| compound | space group | functional | result |
|---|---|---|---|
| KBiIrO6 | #149 | DFT-r2SCAN | cell volume V (9 atoms) 150.4 Å³ |
| TiN | - | DFT-r2SCAN | cell volume V 75.82 Å³; number of formula units Z 4 |
| Ca2ThN2 | #166 | r2SCAN+rVV10 | cell volume V (hexagonal axes, Z = 3) 314.8 Å³ |
| Ba2AgUO6 | #12 | DFT-r2SCAN | cell volume V 324.4 Å³; number of atoms in the cell 20 |
| CsCu2S2 | #139 | DFT-PBE | cell volume V 221.5 Å³; number of atoms in the cell 10; volume per atom 22.15 Å³ |
| SrCd6ZnAg3 | Amm2 | DFT-PBEsol | cell volume V 469.3 Å³; number of atoms in the cell 22; volume per atom 21.33 Å³ |
| Co5Al4Pb | #123 | PET-OMat-S (machine-learned potential) | cell volume V 128.4 Å³; number of formula units Z 1; volume per atom 12.84 Å³ |
| ordered MoSe0.5Te1.5 | #6 | HSE06+D3(BJ) | cell volume V 134.4 Å³; number of atoms in the cell 6 |
| Ba2Zn2Al | #12 | DFT-PBEsol | cell volume V (Z = 4) 559.0 Å³; volume per atom 27.95 Å³ |
| Sc2PdAl | P4/mmm | DFT-r2SCAN | cell volume V (Z = 1) 74.60 Å³; volume per atom 18.65 Å³ |
| HfV2S4 | #53 | DFT-r2SCAN | cell volume V 254.1 Å³; number of atoms in the cell 14; volume per atom 18.15 Å³ |
| CrRh | #65 | DFT-r2SCAN | cell volume V (8 atoms) 108.0 Å³; volume per atom 13.50 Å³ |